[r²SCAN with HSE06 band edges] trigonal Pb2(BO3)Br (space group No. 150), Pm_Pb defect, in the growth limit that most favours this defect: ΔEf(q = +1) with the Fermi energy at the VBM = -1.41 eV, ΔEf(q = 0) with the Fermi energy at the VBM = 2.18 eV, ΔEf(q = -1) with the Fermi energy at the VBM = 6.20 eV
[r²SCAN with HSE06 band edges] cubic scandium sesquioxide, Mn_Sc defect, 24d (0.29, 0, 0.25), at the defect's most favourable chemical potentials: ΔEf(q = +4) with the Fermi energy at the VBM = -1.95 eV, ΔEf(q = +2) with the Fermi energy at the VBM = -2.41 eV, ΔEf(q = +1) with the Fermi energy at the VBM = -1.89 eV, ΔEf(q = 0) with the Fermi energy at the VBM = 0.39 eV, ΔEf(q = -1) with the Fermi energy at the VBM = 3.68 eV, ΔEf(q = -2) with the Fermi energy at the VBM = 9.37 eV
[r²SCAN+rVV10 with HSE06 band edges] tetragonal Ga2SbSe4 (space group No. 126), N_Se defect, in the growth limit that most favours this defect: ΔEf(q = -1) with the Fermi energy at the VBM = 3.11 eV
[r²SCAN with HSE06 band edges] inverse spinel Zn2SnO4 (space group Imma), Cl on O's site, site 8h at 0 0.02 0.23, in the growth that favours it most: ΔEf(q = +1) with the Fermi energy at the VBM = -1.13 eV, ΔEf(q = 0) with the Fermi energy at the VBM = 1.66 eV
[r²SCAN+rVV10 with HSE06 band edges] zinc-blende InAs (space group F-43m), interstitial As, in the growth that favours it most: ΔEf(q = +1) with the Fermi energy at the VBM = 2.31 eV, ΔEf(q = 0) with the Fermi energy at the VBM = 2.74 eV, ΔEf(q = -1) with the Fermi energy at the VBM = 3.61 eV
[r²SCAN with HSE06 band edges] triclinic In4Sn3O12 (space group No. 1), Sb_Sn defect, at (0.4, 0.69, 0.86) on Wyckoff site 1a, growth optimized to form this defect (remark: further charges may be stable; Its formation energy is below zero at every Fermi level, so either the crystal takes up this defect in bulk, or a competing phase that would limit it isn't listed): ΔEf(q = +1) with the Fermi energy at the VBM = -3.46 eV
[r²SCAN+rVV10 with HSE06 band edges] monoclinic CsGaSe3 (space group No. 14), I_Se defect, Wyckoff position 4e (0.5, 0.67, 0.69), at the chemical potential limit most favorable to the defect (remark: further charges may be stable): ΔEf(q = +1) with the Fermi energy at the VBM = 0.62 eV, ΔEf(q = 0) with the Fermi energy at the VBM = 1.93 eV, ΔEf(q = -1) with the Fermi energy at the VBM = 3.08 eV
[r²SCAN with HSE06 band edges] Na2CuH3 (space group Cmce), Mg on Cu's site, in equilibrium with the phases into which the crystal would decompose: ΔEf(q = +1) with the Fermi energy at the VBM = -0.72 eV, ΔEf(q = 0) with the Fermi energy at the VBM = 1.93 eV, ΔEf(q = -1) with the Fermi energy at the VBM = 4.59 eV
[r²SCAN with HSE06 band edges] Cd5OS4 (space group I-4m2), interstitial O, in the growth that favours it most: ΔEf(q = -1) with the Fermi energy at the VBM = 3.78 eV, ΔEf(q = -2) with the Fermi energy at the VBM = 5.68 eV
[r²SCAN+rVV10 with HSE06 band edges] orthorhombic InAl4Sb5 (space group No. 44), V_Sb defect, 2b site (0, 0.5, 0.22), under growth conditions most favorable to the defect (remark: further charges may be stable): ΔEf(q = -3) with the Fermi energy at the VBM = 5.58 eV
[r²SCAN with HSE06 band edges] carlfriesite (CaTe3O8), V_Te defect, 8f position, fractional coordinates 0.22, 0.09, 0.86, synthesis conditions most favouring the defect (remark: further charges may be stable): ΔEf(q = +3) with the Fermi energy at the VBM = 3.87 eV, ΔEf(q = +2) with the Fermi energy at the VBM = 4.47 eV, ΔEf(q = +1) with the Fermi energy at the VBM = 5.14 eV, ΔEf(q = 0) with the Fermi energy at the VBM = 5.68 eV, ΔEf(q = -2) with the Fermi energy at the VBM = 8.59 eV
[r²SCAN with HSE06 band edges] α-KHF2 (space group I4/mcm), interstitial H, in the growth that favours it most: ΔEf(q = +1) with the Fermi energy at the VBM = -3.52 eV, ΔEf(q = 0) with the Fermi energy at the VBM = 3.36 eV, ΔEf(q = -1) with the Fermi energy at the VBM = 8.58 eV
[r²SCAN with HSE06 band edges] orthorhombic Ag2CdGeS4 (space group No. 31), Pm_Cd defect, in the growth limit that most favours this defect (remark: further charges may be stable): ΔEf(q = +1) with the Fermi energy at the VBM = -0.04 eV, ΔEf(q = 0) with the Fermi energy at the VBM = 1.69 eV, ΔEf(q = -1) with the Fermi energy at the VBM = 3.75 eV
[r²SCAN with HSE06 band edges] BaCu2Se2 (space group Pnma), F on Se's site, site 4c at 0.34 0.25 0.46, in the growth that favours it most: ΔEf(q = +1) with the Fermi energy at the VBM = 1.58 eV, ΔEf(q = 0) with the Fermi energy at the VBM = 3.03 eV, ΔEf(q = -1) with the Fermi energy at the VBM = 4.20 eV
[r²SCAN with HSE06 band edges] monoclinic MgBe2S3 (space group No. 9), Al_Mg defect, in the growth limit that most favours this defect (remark: further charges may be stable): ΔEf(q = +1) with the Fermi energy at the VBM = -2.63 eV, ΔEf(q = -1) with the Fermi energy at the VBM = 5.31 eV
[r²SCAN with HSE06 band edges] monoclinic HgZnS2 (space group No. 8), Li_Hg defect, at (0, 0, 0) on Wyckoff site 2a, growth optimized to form this defect: ΔEf(q = +1) with the Fermi energy at the VBM = 0.51 eV, ΔEf(q = -1) with the Fermi energy at the VBM = 0.85 eV
[r²SCAN with HSE06 band edges] β-diboron trioxide, S_O defect, at (0, 0.25, 0.93) on Wyckoff site 4a, growth optimized to form this defect: ΔEf(q = -4) with the Fermi energy at the VBM = 33.85 eV
[r²SCAN with HSE06 band edges] Th2O(PO4)2 (space group Cmce), La on Th's site, in the growth that favours it most: ΔEf(q = +2) with the Fermi energy at the VBM = 1.28 eV, ΔEf(q = 0) with the Fermi energy at the VBM = 2.52 eV, ΔEf(q = -1) with the Fermi energy at the VBM = 3.94 eV
[r²SCAN with HSE06 band edges] MgSn(BO3)2 (space group R-3), Si on B's site, in the growth that favours it most: ΔEf(q = +1) with the Fermi energy at the VBM = -1.29 eV, ΔEf(q = 0) with the Fermi energy at the VBM = 3.17 eV, ΔEf(q = -1) with the Fermi energy at the VBM = 8.82 eV
[r²SCAN+rVV10 with HSE06 band edges] tetragonal silicon(IV) selenide (SiSe2) (space group No. 140), Si_Se defect, in the growth limit that most favours this defect (remark: further charges may be stable): ΔEf(q = 0) with the Fermi energy at the VBM = 2.55 eV, ΔEf(q = -1) with the Fermi energy at the VBM = 4.13 eV, ΔEf(q = -2) with the Fermi energy at the VBM = 7.42 eV
[r²SCAN with HSE06 band edges] bodieite (Bi2(SO4)(TeO3)2), C_O defect, 8f position, fractional coordinates 0.2, 0.39, 0.01, synthesis conditions most favouring the defect (remark: further charges may be stable): ΔEf(q = +4) with the Fermi energy at the VBM = -4.32 eV, ΔEf(q = +3) with the Fermi energy at the VBM = -2.31 eV, ΔEf(q = +1) with the Fermi energy at the VBM = 2.95 eV, ΔEf(q = 0) with the Fermi energy at the VBM = 5.66 eV, ΔEf(q = -1) with the Fermi energy at the VBM = 8.52 eV
[r²SCAN with HSE06 band edges] monoclinic Bi3In5S12 (space group No. 12), Mn_In defect, most favourable growth environment for this defect, position 4i, (x, y, z) = (0.4, 0, 0.01): ΔEf(q = +5) with the Fermi energy at the VBM = -3.65 eV, ΔEf(q = +4) with the Fermi energy at the VBM = -2.83 eV, ΔEf(q = +3) with the Fermi energy at the VBM = -1.90 eV
[r²SCAN with HSE06 band edges] hexagonal La2O3 (space group P-3m1), Hf on La's site, in the growth that favours it most: ΔEf(q = +1) with the Fermi energy at the VBM = -3.16 eV
[r²SCAN with HSE06 band edges] trigonal GeSi3O8 (space group No. 154), N_O defect, growth environment most conducive to this defect, lattice site 6c (0.06, 0.85, 0.56) (remark: further charges may be stable): ΔEf(q = 0) with the Fermi energy at the VBM = 3.12 eV, ΔEf(q = -1) with the Fermi energy at the VBM = 6.74 eV
[r²SCAN with HSE06 band edges] cubic Ga3AlN4 (space group No. 215), Mg_Al defect, in the growth limit that most favours this defect (remark: further charges may be stable): ΔEf(q = 0) with the Fermi energy at the VBM = 2.16 eV, ΔEf(q = -1) with the Fermi energy at the VBM = 2.84 eV
[r²SCAN with HSE06 band edges] moissanite-6H (carborundum), P_Si defect, 2b site (1/3, 2/3, 0.83), under the growth conditions most favorable for the defect (remark: further charges may be stable): ΔEf(q = +1) with the Fermi energy at the VBM = -1.42 eV, ΔEf(q = 0) with the Fermi energy at the VBM = 1.42 eV
[r²SCAN with HSE06 band edges] tetragonal HgBeSe2 (space group No. 122), La_Hg defect, in the growth limit that most favours this defect (remark: further charges may be stable): ΔEf(q = +1) with the Fermi energy at the VBM = 0.59 eV, ΔEf(q = -1) with the Fermi energy at the VBM = 4.31 eV
[r²SCAN with HSE06 band edges] cubic Na3OCl (space group No. 221), Cl_i defect, in the growth limit that most favours this defect: ΔEf(q = +1) with the Fermi energy at the VBM = 2.29 eV, ΔEf(q = 0) with the Fermi energy at the VBM = 3.77 eV, ΔEf(q = -1) with the Fermi energy at the VBM = 4.01 eV
[r²SCAN with HSE06 band edges] tetragonal Hf2Pd2AlSb (space group No. 122), Se_Sb defect, in the growth limit that most favours this defect: ΔEf(q = +1) with the Fermi energy at the VBM = 1.43 eV, ΔEf(q = 0) with the Fermi energy at the VBM = 2.10 eV
[r²SCAN+rVV10 with HSE06 band edges] hexagonal tungsten sulfide selenide (WSeS) (space group No. 187), Se_i defect, in the growth limit that most favours this defect: ΔEf(q = +1) with the Fermi energy at the VBM = 3.84 eV, ΔEf(q = 0) with the Fermi energy at the VBM = 3.97 eV, ΔEf(q = -1) with the Fermi energy at the VBM = 5.57 eV, ΔEf(q = -2) with the Fermi energy at the VBM = 6.76 eV
[r²SCAN with HSE06 band edges] monoclinic tantalum oxide nitride (TaON) (space group No. 12), O_N defect, most favourable growth environment for this defect, position 4i, (x, y, z) = (0.05, 0, 0.86) (remark: further charges may be stable): ΔEf(q = +1) with the Fermi energy at the VBM = -2.57 eV
[r²SCAN with HSE06 band edges] trigonal MgGeTeO6 (space group No. 163), V_Te defect, chemical potential limit: equilibrium with host decomposition phases (remark: further charges may be stable): ΔEf(q = -2) with the Fermi energy at the VBM = 16.28 eV, ΔEf(q = -3) with the Fermi energy at the VBM = 20.36 eV, ΔEf(q = -4) with the Fermi energy at the VBM = 24.98 eV, ΔEf(q = -5) with the Fermi energy at the VBM = 29.84 eV, ΔEf(q = -6) with the Fermi energy at the VBM = 34.99 eV